Calculated properties

Compound & Symmetry & System & Theory & Result \\
\hline
KNbO3 & Amm2 & +2.4% biaxial strain in the (001) plane, other dimensions held & WC & calculated smallest direct gap 2.628 eV \\
Ca3Pt2Ge2 & #57 & - & r2SCAN & mean Bader charge (Ca) 1.38 e; mean Bader charge (Pt) -1.37 e; mean Bader charge (Ge) -0.69 e \\
Fe10OF19 & #38 & - & r2SCAN+U & magnetisation 0.032 T \\
Cu4P3Se4 & #2 & - & r2SCAN & volume 20.1 Å³ per atom \\
Tl2TcF6 & #164 & - & r2SCAN & electron mass (in the ab plane) 27 m_e \\
V(BF4)2 & #12 & - & r2SCAN+U+rVV10 & nearest neighbours (B–F) 1.35 Å; nearest neighbours (V–F) 2.08 Å \\
Sn7Te10 & R-3m & - & r2SCAN+rVV10 & resistivity times mean free path along worst axis 44.8 ×10⁻¹⁶ Ω m² \\
Cr4InAlC2 & #187 & - & r2SCAN & electrons per atom (filled shells, Cr 3d) 5.0; band centre from the Fermi level (filled shells, Cr 3d) -2.60 eV; electrons per atom (filled shells, In 5s) 1.1; band centre from the Fermi level (filled shells, In 5s) -6.14 eV; electrons per atom (filled shells, In 5p) 2.3; band centre from the Fermi level (filled shells, In 5p) -3.79 eV \\
LaYO2 & #166 & - & HSE06 + SOC & undoped carriers of each sign (300 K) 1e+20 per cm³; undoped carriers of each sign (600 K) 2e+20 per cm³; undoped carriers of each sign (900 K) 3.4e+20 per cm³ \\
FeSi-type ZrSb & - & - & PBEsol + SOC & resistivity rise at 300 K 0.36 % per K; resistivity at 77 K 3.1 μΩ cm; resistivity of 8nm wire along best of three axes at 300 K 42 μΩ cm; current weighted mean free path at 300 K 9.7 nm; Drude lifetime at 300 K 17 fs; electronic thermal conductivity by Wiedemann Franz at 300 K 36 W/(m K) \\
C38H34Br2P2Pd & #2 & - & r2SCAN+rVV10 & mean Bader charge (Pd) 0.24 e; mean Bader charge (C) -0.13 e; mean Bader charge (P) 1.91 e; mean Bader charge (H) 0.06 e; mean Bader charge (Br) -0.47 e \\
GaP (111)B deposited on trigonal La2O3 (0001) & - & - & r2SCAN+rVV10 with HSE06 band edges & valence offset (film less substrate) 1.92 eV; conduction offset (film less substrate) -1.15 eV \\